Compound, Space group, Method, Result
Na3Ce3PaS8, R-3m, r2SCAN+rVV10, electron effective mass m* 5.20 m_e
Rh on InGaP2(110), -, r2SCAN meta-GGA, interface energy -1.76 J m⁻²